DFT results

Calculations on K2MoO(O2)F4 in Cmc21 with r2SCAN+rVV10 yield a volume of the unit cell (Z = 4) of 599.6 Å³.

Calculations on trigonal Sc$_{3}$Pd$_{4}$Al$_{2}$ intermetallic in No. 164 with r2SCAN yield a volume of the conventional unit cell (9 atoms) of 149.9 Å³.